Calculated properties

formula; symmetry; functional; unit-cell volume [Å³]; number of formula units Z
tetragonal SrTaRh2; P4/mmm; r2SCAN; 77.96; 1